Compound, Symmetry, Case, Functional, Remark, Result
Tl3GeF7, Cm, -, r2SCAN+rVV10, -, "electrons per atom (filled shells, Ge 4p) 0.7; band centre from the valence band top (filled shells, Ge 4p) -5.69 eV; electrons per atom (filled shells, F 2p) 5.6; band centre from the valence band top (filled shells, F 2p) -3.53 eV"
TiHfGe4, Amm2, +2.4% (001) biaxial strain, DFT (PBEsol), -, lowest optical phonon at the zone centre (negative if imaginary) 87.05 cm⁻¹
Mg3IrPd2Ga3, P-62m, -, r2SCAN meta-GGA, -, "electrons per atom (filled shells, Ir 5d) 8.2; band centre from the Fermi level (filled shells, Ir 5d) -3.05 eV; electrons per atom (filled shells, Pd 4d) 9.5; band centre from the Fermi level (filled shells, Pd 4d) -3.37 eV; electrons per atom (filled shells, Ga 4s) 1.3; band centre from the Fermi level (filled shells, Ga 4s) -6.66 eV"
Sr4RaCl10, R-3m, -, r2SCAN+rVV10, -, nearest neighbours (Sr–Cl) 2.97 Å; nearest neighbours (Ra–Cl) 3.15 Å
YbAgGe, P-62m, -, rVV10, -, formation energy -0.47 eV per atom
Ba2PuO3, Cmc21, -, HSE06 hybrid DFT, -, calculated band gap 1.01 eV
Al8In7ScAg16Se32, I-4, -, HSEsol, -, volume 25.5 Å³ per atom
AgMg2InSe4, Cm, self-trapped hole, r2SCAN+rVV10, no self-trapped carrier was found, trapping energy 0.00 eV
CuK2RbCs2Sb2, R-3m, -, r2SCAN+rVV10, -, gap slope with pressure 265 meV/GPa; calculated gap slope with log volume -4.62 eV; calculated least direct gap slope with log volume -5.02 eV; hydrostatic bulk modulus 17.5 GPa
IrV7, I4/mmm, -, mBEEF, -, density of states within about 0.4 eV of the Fermi level 0.991 states/eV per atom
HgNiYGe2, I-4m2, -, r2SCAN meta-GGA, -, lowest optical phonon at the zone centre (negative if imaginary) 15.98 cm⁻¹
amorphous As22In17S51Se10, -, -, r2SCAN+rVV10, a learned potential made the glass, density 3.903 g/cm³; Young's modulus 24.5 GPa; mean coordination 3.04; mean bond length 2.471 Å; formation energy -0.278 eV/atom
Sr(0001)/Zn2PN3(100) stack, -, -, r2SCAN+rVV10, this method failed a lab check: work of separation, work of separation 1.52 J/m²
Hf2PuNa3Te6, C2/m, -, r2SCAN+rVV10, -, calculated band gap with spin-orbit coupling 0.00 eV
amorphous 71Al2O3–29Nb2O5 (mol%), -, -, r2SCAN+rVV10, a learned potential made the glass, Cahill-Pohl minimum thermal conductivity at 300 K 1.3 W/(m K); Cahill-Pohl minimum thermal conductivity at high temperature 1.6 W/(m K); longitudinal speed of sound 6.85 km/s; transverse speed of sound 3.78 km/s
Sn3BaSb4, Pnma, -, r2SCAN+rVV10, -, mean Bader charge (Ba) 1.26 e; mean Bader charge (Sn) 0.29 e; mean Bader charge (Sb) -0.53 e
IrAlCl6, C2, -, DD-r2SCANH with spin-orbit coupling, -, calculated band gap 4.95 eV
SrBa5S6, C2/m, -, r2SCAN+rVV10, -, elastic constant (C11) 82.4 GPa; elastic constant (C12) 26.0 GPa; elastic constant (C13) 34.5 GPa; elastic constant (C22) 82.3 GPa; elastic constant (C23) 34.5 GPa; elastic constant (C33) 73.7 GPa
In2AgIr2Mg5, P4/mbm, -, r2SCAN meta-GGA, -, resistivity times mean free path along worst axis 35.2 ×10⁻¹⁶ Ω m²
Ca2Ge3O8, C2/m, -, Boltzmann equation in r2SCAN, -, "share of the lattice thermal conductivity that is tunnelling between modes at 300 K by the Boltzmann equation in r2SCAN 6.42 %; ratio of the best direction's lattice thermal conductivity to the worst's at 300 K by the Boltzmann equation in r2SCAN 1.65; lattice thermal conductivity in r2SCAN at 300 K in the worst direction 6.06 W/(m K); mean width of the phonons, as a share of their frequency, at 300 K by the Boltzmann equation in r2SCAN 2.50 %; mean lattice thermal conductivity at 300 K by the Boltzmann equation in r2SCAN 7.55 W/(m K)"
FeNi6Pt, P-6m2, -, r2SCAN meta-GGA, -, nearest neighbours (Ni–Ni) 2.49 Å; nearest neighbours (Fe–Ni) 2.53 Å; nearest neighbours (Ni–Pt) 2.53 Å
YCuTe2, P3m1, Ni on Cu's site, r2SCAN+rVV10 with HSE06 band edges, further charges may be stable, transition level above valence band (0/-1) 0.41 eV; transition level below conduction band (0/-1) 0.71 eV
TaTiB2, Amm2, -, r2SCAN meta-GGA, -, states at Fermi level with spin-orbit coupling 0.37 per eV per atom; cohesive energy with spin-orbit coupling 7.05 eV/atom
Fe2Sc6Si, Immm, -, r2SCAN meta-GGA, -, magnetisation 0.11 T; spin polarisation at Fermi level -22 %
Cu2Y2GeSi, P-6m2, -, r2SCAN meta-GGA, -, field gradient Vzz (Y) -1.24 ×10²¹ V/m²; field gradient's asymmetry (Y) 0.00; field gradient Vzz (Ge) 1.22 ×10²¹ V/m²; field gradient's asymmetry (Ge) 0.00; quadrupole coupling size (Ge) 5.76 MHz; highest NQR line (Ge) 0.961 MHz
InCuSTe, I212121, -, evGW0@r2SCAN, -, calculated band gap 0.42 eV
CdCaTe2O8, P2/c, -, r2SCAN meta-GGA, -, shear modulus 44 GPa; Young's modulus 116 GPa
In2YLaSe4, P2/m, -, HSE06 hybrid DFT, -, calculated least direct gap 1.37 eV; calculated band gap with spin-orbit coupling 1.10 eV
Mg2KCsP2, P4mm, -, r2SCAN+rVV10, -, volume 26.9 Å³ per atom
PdLaAs2, R-3m, -, r2SCAN meta-GGA, doubtful: it relaxed to a cell whose proportions differ from the given one's by over 8%, calculated band gap 0.00 eV
Ga4Pd4Ba3, I-43m, -, r2SCAN meta-GGA, -, states at the Fermi level 0.57 per eV per atom
AgVO3·H2O, Pnma, "F substitutional on O, 4c site at fractional coordinates (0.45, 0.25, 0.84), growth optimized for forming this defect", r2SCAN+rVV10 with HSE06 band edges, further charges may be stable, formation energy with Fermi level in mid gap 0.41 eV